Simulation summary

DFT (r2SCAN) predicts that Y3S2 [R-3m, no. 166] has an average Bader volume per Y atom of 22.4 Å³ and an average Bader volume per S atom of 26.8 Å³.

DFT (r2SCAN) gives Ir3Zn2Si [Cmmm, no. 65] an average Bader volume per Ir atom of 17.6 Å³, an average Bader volume per Zn atom of 9.4 Å³ and an average Bader volume per Si atom of 7.9 Å³.